GeO (No. 31), valence-band holes / HSE06 + SOC / Seebeck coefficient α for a doping density of 1e+18/cm³ at 300 K: 464 uV/K / Seebeck coefficient α for a doping density of 1e+19/cm³ at 300 K: 270 uV/K / Seebeck coefficient α for a doping density of 1e+20/cm³ at 300 K: 104 uV/K / Seebeck coefficient α for a doping density of 1e+21/cm³ at 300 K: 28 uV/K
Cu(NH₃)₂Br (No. 15), valence-band holes / r²SCAN + SOC / Seebeck coefficient α for a doping density of 1e+18/cm³ at 300 K: 619 uV/K / Seebeck coefficient α for a doping density of 1e+19/cm³ at 300 K: 421 uV/K / Seebeck coefficient α for a doping density of 1e+20/cm³ at 300 K: 224 uV/K / Seebeck coefficient α for a doping density of 1e+21/cm³ at 300 K: 66 uV/K
Hg₂CdS₃ (No. 36), valence-band holes / HSE06 + SOC / Seebeck coefficient α for a doping density of 1e+18/cm³ at 300 K: 547 uV/K / Seebeck coefficient α for a doping density of 1e+19/cm³ at 300 K: 351 uV/K / Seebeck coefficient α for a doping density of 1e+20/cm³ at 300 K: 169 uV/K / Seebeck coefficient α for a doping density of 1e+21/cm³ at 300 K: 56 uV/K
BaAu₂S₂ (No. 141), valence-band holes / r²SCAN + SOC / Seebeck coefficient α for a doping density of 1e+18/cm³ at 300 K: 592 uV/K / Seebeck coefficient α for a doping density of 1e+19/cm³ at 300 K: 395 uV/K / Seebeck coefficient α for a doping density of 1e+20/cm³ at 300 K: 208 uV/K / Seebeck coefficient α for a doping density of 1e+21/cm³ at 300 K: 53 uV/K